Calculated properties

Task: estimate the PBEsol result for HfZrO$_{4}$ in Cmmm.
Answer: volume of the unit cell (12 atoms) 151.1 Å³

Q: What does GFN1-xTB (tight binding) give for monoclinic Ge$_{5}$Si$_{7}$ in Cm?
A: The cell volume V is 550.2 Å³ and the number of atoms in the cell is 24.

Q: What does EAM (force field) give for Ni6Co4CuAl in Imm2?
A: The unit-cell volume (Z = 2) is 273.9 Å³.

Task: estimate the CHGNet 0.3.0 (machine-learned potential) result for sphalerite ZnTe.
Answer: unit cell volume 237.4 Å³, number of atoms in the cell 8 and volume per atom 29.67 Å³

Task: estimate the r2SCAN result for Ta2NbW3C5 in P1.
Answer: volume of the unit cell (11 atoms) 127.6 Å³

Task: estimate the PBEsol result for monoclinic RhBi$_{2}$ in C2/m.
Answer: cell volume V (Z = 4) 293.4 Å³

Task: estimate the PBEsol result for rhombohedral ScBiAl$_{2}$O$_{6}$ in R3.
Answer: volume of the conventional unit cell (hexagonal axes) 310.3 Å³ and number of atoms in the cell 30

Task: estimate the r2SCAN result for orthorhombic BaCaCdSb$_{2}$ in Cmc2$_{1}$.
Answer: unit cell volume (20 atoms) 669.2 Å³